Simulation summary

Q: What does MACE-MPA-0 (machine-learned potential) give for orthorhombic Pb₃Mg₂Se₂Te₃ in Immm, orthorhombic?
A: The lowest optical phonon at the zone centre (negative if imaginary) is -143.2 cm⁻¹.